DFT results

Crystal; Space group; Method; Isotropic Eliashberg T_c (r2SCAN, SOC-corrected where applicable) [K]
Sc2Si3; Fdd2; isotropic Eliashberg theory in r2SCAN; 0.2